Calculated properties

We ran PBEsol+DMFT on the (001) surface of Pd4Te (space group P-421c) (11.5 Å film) and found that its electronic heat capacity coefficient γ is 7.040 mJ/(mol K²). When Ce₄Fe₃B₆ (space group R3̄m) is calculated with r²SCAN, the energy above hull is 18 meV/atom, the cohesive energy is 5.53 eV/atom, the states at Fermi level is 0.64 per eV per atom, the unenhanced Sommerfeld coefficient is 19.6 mJ/(mol K²) and the density is 7.34 g/cm³.